| Compound | Space group | Method | Remark | Result |
|---|---|---|---|---|
| Si$_{4}$C$_{3}$Ge | Amm2 | PET-OMAD-S (machine-learned potential) | - | conventional cell volume (Z = 2) 201.7 Å³ |
| Zr$_{2}$CuAs$_{4}$ | P$\bar{4}$m2 | HSE12s+SOC | - | conventional cell volume (Z = 1) 129.3 Å³ |
| Mn$_{2}$Hg$_{2}$SeTe$_{3}$ | P3m1 | DFT-PBEsol | - | conventional cell volume 248.1 Å³; number of formula units Z 1 |
| Hf$_{8}$Zn | I4/mmm | PET-OMat-S (machine-learned potential) | - | conventional cell volume (Z = 2) 388.2 Å³; volume per atom 21.57 Å³ |
| Ba$_{4}$Cu$_{3}$O$_{6}$F$_{2}$ | I4/mmm | r2SCAN+U | - | conventional cell volume (30 atoms) 483.0 Å³ |
| LuSeCl | Pmmn | r2SCAN+rVV10 | - | conventional cell volume 161.8 Å³; number of formula units Z 2 |
| LiCl | F$\bar{4}$3m | r2SCAN+D4 | - | conventional cell volume 161.3 Å³; number of atoms in the cell 8 |
| Sb | Im$\bar{3}$m | DFT-r2SCAN | - | conventional cell volume (2 atoms) 53.72 Å³ |
| NbPtAl$_{2}$ | P4/mmm | SCAN | doubtful: it relaxed to a cell whose proportions differ from the given one's by over 8% | conventional cell volume 61.09 Å³; number of formula units Z 1 |
| Hf$_{2}$RhPt$_{3}$ | P4mm | HISS | - | conventional cell volume 100.9 Å³; number of formula units Z 1 |
| CaCl$_{2}$ | Fm$\bar{3}$m | DFT-r2SCAN | - | conventional cell volume 299.8 Å³; number of formula units Z 4; volume per atom 24.98 Å³ |
| Sn$_{3}$Si$_{5}$ | I$\bar{4}$2m | DFT-PBEsol | - | conventional cell volume 313.3 Å³; number of formula units Z 2 |
| Gd$_{4}$N$_{2}$Se$_{3}$ | C2/m | DFT-r2SCAN | - | conventional cell volume (Z = 2) 425.0 Å³ |
| Ta2NbVO10 | Pmm2 | DFT-PBEsol | - | conventional cell volume 167.2 Å³; number of atoms in the cell 14 |
| NaNbO$_{3}$ | R3m | SevenNet-0 (machine-learned potential) | - | conventional cell volume (hexagonal axes) 196.1 Å³; number of formula units Z 3 |
| TiSe$_{2}$ | R$\bar{3}$m | r2SCAN+rVV10 | - | conventional cell volume (hexagonal axes, 18 atoms) 403.5 Å³ |